- Li2Co3NbO8 (lithium cobalt niobium oxide) (P6_3mc): r2SCAN+U density 5.23 g/cm^3, decomposition energy (negative if stable) 36 meV atom⁻¹
- BaSbCl (Pnma): HSEsol net magnetization 0.00 μB/atom